Simulation summary

Within GGA-PBE, silver niobate (R-3) is found to have a unit cell volume (hexagonal axes) of 417.5 Å³ and a number of formula units Z of 6.